Computed values

CuHf₅Sb₃ [P6₃/mcm, No. 193] / r²SCAN / vibrational Helmholtz free energy at 50 K: 23 meV per atom / vibrational Helmholtz free energy at 100 K: 18 meV per atom / vibrational Helmholtz free energy at 200 K: -5 meV per atom / vibrational Helmholtz free energy at 298 K: -40 meV per atom / vibrational Helmholtz free energy at 600 K: -191 meV per atom / vibrational Helmholtz free energy at 1000 K: -452 meV per atom
Cr₂BaO₄ [Pmmn, No. 59] / r2SCAN+U / vibrational Helmholtz free energy at 50 K: 67 meV per atom / vibrational Helmholtz free energy at 100 K: 65 meV per atom / vibrational Helmholtz free energy at 200 K: 57 meV per atom / vibrational Helmholtz free energy at 298 K: 42 meV per atom / vibrational Helmholtz free energy at 600 K: -42 meV per atom / vibrational Helmholtz free energy at 1000 K: -207 meV per atom